Calculations on AgBaGaZn2 (space group Imm2, #44) (at 3 GPa) with DFT (LDA) yield a mean atomic volume of 20 Å³ per atom.
With r2SCAN+rVV10, we obtain for SrZn2Sb2 (space group P-3m1) a centroid of the Sr-projected phonon DOS of 106 cm-1, a centroid of the Zn-projected phonon DOS of 118 cm-1 and a centroid of the Sb-projected phonon DOS of 115 cm-1.